BaCuGaF6 (space group C2), holes by r²SCAN with spin–orbit coupling (remark: The holes are so heavy that they may hop rather than move in bands, which the calculation assumes) -> Seebeck coefficient (1e+18 cm⁻³ doping, 300 K) 783 μV/K, Seebeck coefficient (1e+19 cm⁻³ doping, 300 K) 585 μV/K, Seebeck coefficient (1e+20 cm⁻³ doping, 300 K) 386 μV/K, Seebeck coefficient (1e+21 cm⁻³ doping, 300 K) 186 μV/K
Al₄NAs₃ (space group #38), +3% biaxial strain in (010), no Poisson relaxation by HSE06 hybrid DFT -> lowest ω_opt(Γ) (< 0 if imaginary) -165.2 1/cm
Gd₂CuO₄ (space group #64) by r2SCAN meta-GGA -> total magnetic moment per atom 0.0 μ_B/atom
LaPd4Ga6 (space group P-6m2) by r2SCAN meta-GGA -> worst-axis resistivity scaling figure of merit ρ0 × λ 19.5 ×10⁻¹⁶ Ω m²
Ti₈MnPd₃ (space group #123) by r2SCAN meta-GGA -> largest spin magnetic moment in an atom-centered sphere 2.82 μB
Mn₂CrS₆ (space group #12) by r²SCAN+rVV10 -> shear modulus μ 18.0 GPa, tensile modulus 47.3 GPa, negative ratio of transverse to axial strain 0.31, density 3.58 g cm⁻³, inverse volume compressibility 35.5 GPa, elastic anisotropy (universal index) 6.0
Cr₂Te₂BrCl (space group #25), T = 600 K by r²SCAN+rVV10 -> third-order force as a percentage of the second-order force for classical thermal displacements 27, four-phonon scattering as a percentage of all scattering of heat-carrying phonons 16, percentage contribution of tunneling to thermal conductivity 2
CsPd₁₄AgBS₂ (space group #143) by r2SCAN meta-GGA -> average volume per atom 18 Å³/atom
Mg₂Pd₂Zn₃ (space group #12) by r2SCAN meta-GGA -> Fermi-level DOS projected onto Pd 4d orbitals (per eV per Pd atom) 0.14, Fermi-level DOS projected onto Zn 3d orbitals (per eV per Zn atom) 0.008
TiO2 (space group I41/amd), Sr migration by the vacancy mechanism, anatase, on Ti's site, paired with a vacancy of Ti, charge -6 by r2SCAN meta-GGA (remark: The guest and the vacancy have formal charges of one sign, so they may repel, and be kept together only by the definition) -> migration energy along [1 0 0] 1.98 eV, 3D migration energy Em (upper bound) 2.11 eV
Sc₂Co₂Ga₃ (space group #12) by r2SCAN meta-GGA -> Fermi-level DOS projected onto Sc 3d orbitals (per eV per Sc atom) 0.54, Fermi-level DOS projected onto Co 3d orbitals (per eV per Co atom) 0.54, Fermi-level DOS projected onto Ga 4s orbitals (per eV per Ga atom) 0.026, Fermi-level DOS projected onto Ga 4p orbitals (per eV per Ga atom) 0.24
C7H10CuF6NS2 (space group C2/c) by r2SCAN meta-GGA -> electronic band gap at the r2SCAN level without SOC 2.41 eV
BaV2Cl6 (space group P-31m) by r²SCAN+U+rVV10 -> in-plane (ab) hole effective mass 15 m_e, m*h,∥c 15 m_e
Na₃BiSc₂Se₆ (space group #12) by r²SCAN shifted to the HSE06 gap with spin–orbit coupling -> refractive index n for 589 nm light polarised normal to (001) 2.70, refractive index at 589 nm for light polarized along a 3.10, index of refraction along b at a wavelength of 589 nm 3.10
MgCd₂Sn (space group #123), in the unit cell of MgAg₂Sn by r2SCAN meta-GGA -> ρλ perpendicular to the c-axis 9.255 10⁻¹⁶ Ω m², c-axis resistivity–mean free path product 8.132 10⁻¹⁶ Ω m²
UNpNiOs (space group F-43m) by r2SCAN meta-GGA -> unscreened free-carrier plasma energy ħω_p 1.52 eV, lowest-energy plasmon 15.34 eV, total solar absorptance of an opaque surface 36 %, luminous transmittance of a 10 nm thick film 9 %, average interband ε₂ between 800 and 2500 nm 50
Na3AlH6 (space group P21/c), (010) surface, ending in H over H and NaH by r2SCAN meta-GGA -> mean in-plane tensile surface stress 0.2 N/m
La₂AgPtO₆ (space group #12) by r2SCAN meta-GGA -> total magnetic moment per atom 0.0 μ_B/atom
Tl2SrMnF6 (space group Pmmn) by r²SCAN+U -> average volume per atom 18 Å³/atom
VNO (space group I41md) by DFT (PBEsol) -> lowest ω_opt(Γ) (< 0 if imaginary) -253.8 1/cm
CdIn4As4S (space group R3m) by r²SCAN+rVV10 -> E above hull 13 meV atom⁻¹, atomisation energy per atom 3.16 eV/atom, density 5.44 g cm⁻³
ScRu₄B₄ (space group #142) by r2SCAN meta-GGA -> imaginary part of the dielectric constant due to interband transitions at 0.5 eV 32, imaginary part of the dielectric constant due to interband transitions at 0.75 eV 19, imaginary part of the dielectric constant due to interband transitions at 1 eV 36, imaginary part of the dielectric constant due to interband transitions at 1.25 eV 34, imaginary part of the dielectric constant due to interband transitions at 1.5 eV 31, imaginary part of the dielectric constant due to interband transitions at 2 eV 28
HgP₂ (space group #33), (010) surface plane, outermost layer P, subsurface Hg, from the bulk band edges by HSE06 hybrid DFT -> E_vac − E_VBM 5.3 eV
HfZr₂Ti₃Nb₃Ga₃ (space group #35) by HSE06 hybrid DFT -> E_f -0.3 eV/atom